DFT results

Calculations on monoclinic Na2Nb2SeS5 (Cm) with r2SCAN meta-GGA yield an E_f of -1.13 eV atom⁻¹.
Calculations on monoclinic Ta2W (C2/m) with r2SCAN meta-GGA yield a lowest zone-center optical phonon frequency (negative if imaginary) of 117.3 cm^-1.
With r2SCAN meta-GGA, we obtain for tetragonal Ti2Mn5AlB2 (P4/mbm) a Drude plasma energy ħΩ_p of 2.45 eV, a vF,rms of 2.30 ×10⁵ m/s, an electrical resistivity times electron MFP of 23.4 ×10⁻¹⁶ Ω m², a minimum plasma energy ħω_p of 1.35 eV, a maximum plasma energy ħω_p of 3.78 eV and a ρλ along the most favorable axis of 11.1 ×10⁻¹⁶ Ω m².
With r2SCAN meta-GGA, we obtain for ScZrFeIr (F-43m) a calculated band gap with SOC of 0.00 eV.
Calculations on C(N) in orthorhombic BaSi6ON8 (Imm2) (site 4d at 0 0.31 0.81) with HSE06 hybrid DFT yield an ε(0/−) − Ev of 1.66 eV and an Ec − ε(0/−) of 3.96 eV.
With r2SCAN+rVV10, we obtain for triclinic NaMg2(SO3)2(OH)·H2O (P-1) an elastic constant C11 of 150 GPa, an elastic constant C12 of 33.8 GPa, an elastic constant C13 of 26.8 GPa, an elastic constant C22 of 71.5 GPa, an elastic constant C23 of 37.1 GPa and an elastic constant C33 of 94.2 GPa.
Calculations on Al3Hf on amorphous HfO2 with r2SCAN with HSE06 band edges (remark: a learned potential made the glass; doubtful) yield a barrier height ΦBp of 4.36 eV.
Calculations on holes in the valence band of orthorhombic BaSr2As4 (Fdd2) with HSE06+SOC yield a Seebeck coefficient at 300 K and a carrier concentration of 1e+18 cm⁻³ of 632 μV/K, a Seebeck coefficient at 300 K and a carrier concentration of 1e+19 cm⁻³ of 435 μV/K, a Seebeck coefficient at 300 K and a carrier concentration of 1e+20 cm⁻³ of 241 μV/K and a Seebeck coefficient at 300 K and a carrier concentration of 1e+21 cm⁻³ of 76 μV/K.